Calculated properties

formula & symmetry & theory & formation enthalpy [eV/atom] \\
\hline
CuV4S8 & F-43m & GGA-PBEsol & -0.89 \\
ZrRhSb & Pnma & r²SCAN & -0.90 \\